Calculated properties

BEEF-vdW gives LaPd (Pnma) a volume of the conventional unit cell (8 atoms) of 211.3 Å³. DFT-PBEsol predicts that MoHf2NbC4 (#35) has a unit cell volume of 187.8 Å³, a number of formula units Z of 2 and a volume per atom of 11.74 Å³. SevenNet-0 (machine-learned potential) gives WCo2Al3 (P4/mmm) (remark: doubtful: it relaxed to a cell whose proportions differ from the given one's by over 8%) a unit cell volume of 77.91 Å³ and a number of formula units Z of 1. DFT-PBEsol predicts that RuLaBa2O6 (#148) has a cell volume (hexagonal axes, Z = 3) of 463.0 Å³ and a volume per atom of 15.43 Å³. DFT-r2SCAN predicts that B2 ZnAu (#221) has a unit cell volume (2 atoms) of 31.50 Å³ and a volume per atom of 15.75 Å³. DFT-r2SCAN predicts that Na2S (sodium monosulfide) (#136) has a cell volume V (Z = 2) of 163.7 Å³ and a volume per atom of 27.29 Å³. DFT-r2SCAN gives Hg4BeS2Se3 (#44) a unit cell volume (Z = 2) of 508.8 Å³ and a volume per atom of 25.44 Å³. EAM (force field) predicts that Co2PtTi (#11) has a cell volume (8 atoms) of 107.1 Å³. DFT (LDA) gives LaAlGe (P-6m2) a unit cell volume (Z = 1) of 66.92 Å³. PET-OMAD-S (machine-learned potential) gives In2NiAg (#156) a cell volume V (Z = 1) of 74.16 Å³. DFT-r2SCAN gives NbZr3N4 (#166) a conventional cell volume (hexagonal axes) of 280.8 Å³ and a number of formula units Z of 3. DFT-PBEsol predicts that Co3USi2 (#12) has a unit-cell volume of 471.6 Å³ and a number of atoms in the cell of 36. DFT-r2SCAN gives NaBiS2 (sodium bismuth disulfide) (#123) a cell volume V of 91.34 Å³ and a number of formula units Z of 1. DFT-PBEsol gives CuCaO2 (#59) a unit-cell volume (8 atoms) of 91.34 Å³. r2SCAN+rVV10 gives Hf5Rb4O12 (#147) a cell volume (21 atoms) of 331.2 Å³. DFT-r2SCAN gives Al15Mg2Sr2 (#166) a unit cell volume (hexagonal axes) of 1106 Å³ and a number of formula units Z of 3.